Computed values

## Ni2ZnAs2 [P63mc]
r²SCAN+rVV10 results
total spin moment per formula unit: 0.00 μB

## TiV3Pb2Ge2 [P3m1]
DFT-PBEsol results
total spin moment per formula unit: 0.20 μB

## CrPt6Cu [Fm-3m]
DFT-PBEsol results
remark: doubtful; other calculations of this phase find no net moment
total spin moment per formula unit: 2.11 μB

## Ba3SbTe [P3m1]
r²SCAN+rVV10 results
remark: the magnetic order is undecided
total spin moment per formula unit: 1.0 μB

## VO [R-3m]
DFT-HSE06 results
total spin moment per formula unit: 0.00 μB

## CuFeSb [R3m]
DFT-PBEsol results
remark: other calculations of this phase find no net moment
total spin moment per formula unit: 2.09 μB

## K2ZnAlF7 [Imma]
DFT-r2SCAN results
total spin moment per formula unit: 0.00 μB

## PtCoNi6 [P4/mmm]
DFT-PBE results
remark: another spin order may be lower
total spin moment per formula unit: 6.24 μB

## GdPtSi [I41md]
DFT-HSE06 results
remark: other calculations of this phase find no net moment
total spin moment per formula unit: 7.33 μB

## Ba2SrAg3Cu3Si3Te12 [P1]
DFT-r2SCAN results
total spin moment per formula unit: 0.00 μB

## Hf2VRu [P4/mmm]
WC results
remark: not the ground state
total spin moment per formula unit: 1.24 μB

## Zr3RhIr2Al3 [P-62m]
DFT-r2SCAN results
total spin moment per formula unit: 0.00 μB

## ScPdCoIn [F-43m]
WC results
remark: other calculations of this phase find no net moment
total spin moment per formula unit: 0.88 μB

## LiCoBr4 [I-4]
DFT-HSE06 results
total spin moment per formula unit: 0.00 μB

## BaPdAs [P213]
DFT-r2SCAN results
total spin moment per formula unit: 0.00 μB

## Ni3Cu4 [R3m]
DFT-r2SCAN results
remark: another spin order may be lower
total spin moment per formula unit: 1.72 μB

## NiB3 [C2/m]
DFT-r2SCAN results
total spin moment per formula unit: 0.00 μB

## LaNi6Ge4 [P-6m2]
DFT-r2SCAN results
total spin moment per formula unit: 0.00 μB

## V(OH)3 [Cc]
r²SCAN+U+rVV10 results
total spin moment per formula unit: 2.00 μB

## Ni3Ag [Pmm2]
DFT (LDA) results
remark: another spin order may be lower
total spin moment per formula unit: 1.43 μB

## pseudowollastonite-type YSiO2N [C2/c]
DFT-r2SCAN results
total spin moment per formula unit: 0.00 μB

## InSb
HSE06+D3 results
total spin moment per formula unit: 0.00 μB

## CuInMo2O8 [C2/m]
DFT-r2SCAN results
total spin moment per formula unit: 0.00 μB

## Sc3AlO6 [R-3]
DFT-r2SCAN results
total spin moment per formula unit: 0.00 μB

## RbTaO3 [Cmcm]
DFT-r2SCAN results
total spin moment per formula unit: 0.00 μB

## Sr2Cu(OH)6 [P21/c]
DFT-r2SCAN results
remark: the magnetic order is undecided
total spin moment per formula unit: 0.00 μB

## LiEuGaF6 [P312]
r²SCAN+rVV10 results
remark: the magnetic order is undecided
total spin moment per formula unit: 7.00 μB

## BaCaLa6Sc4Mg4Ge8H6 [P4mm]
DFT-r2SCAN results
total spin moment per formula unit: 0.00 μB

## CrB [Pnma]
DFT-r2SCAN results
total spin moment per formula unit: 0.00 μB

## WSi2P4 [P63/mmc]
r²SCAN+rVV10 results
total spin moment per formula unit: 0.00 μB

## InAlI4 [I-4]
DFT-HSE06 results
total spin moment per formula unit: 0.00 μB

## K2CoFeO4 [Pc]
r²SCAN+U results
total spin moment per formula unit: 1.00 μB